DFT results

Q: What does PET-OMAD-S (machine-learned potential) give for KYIn₂I₂Cl₄ [P1] (remark: doubtful: the cell and its end members may not have kept one structure)?
A: The energy of mixing ΔE_mix (reference states: KYIn₂Cl₆ and KYIn₂I₆, both in space group R3) is 3.381 meV/atom.